Simulation summary

[r2SCAN] tetragonal LaMnNiP2 in #119: L* value = 74, CIELAB red-green coordinate a* = -2, CIELAB yellow-blue coordinate b* = 5, chroma (C*ab) = 5